Simulation summary

(110) Cu₂ZnSnTeSe₃ surface [Cm], outermost layer half a plane of Te, subsurface Zn and, on the other side, outermost layer half a plane of Te, subsurface Cu by r²SCAN+rVV10 -> mean E_surf 0.70 J m-2, isotropic part of the mean tensile surface stress 0.4 N/m